{"formula": "tetragonal IrLaP", "sg": "I41md, No. 109", "xc": "vdW-DF-cx", "mean density of states in a window of roughly ±0.2 eV centred on EF [states/eV per atom]": 0.606}
{"formula": "Y2Co3Al14", "sg": "P63/mmc", "xc": "r2SCAN meta-GGA", "G [GPa]": 81.1, "Young's modulus E [GPa]": 198, "Poisson's ratio σ": 0.22, "mass per unit volume [g/cm3]": 4.12, "modulus of hydrostatic compression [GPa]": 117, "universal elastic anisotropy (AU)": 0.06}